DFT results

Q: What does PBE give for PbSnS2 [C2/m]?
A: The volume of the unit cell is 634.3 Å³, the number of atoms in the cell is 24 and the volume per atom is 26.43 Å³.

Task: estimate the PBEsol result for CuAu3Ag2In4Sn2 [Fmm2].
Answer: volume of the unit cell (Z = 4) 1050 Å³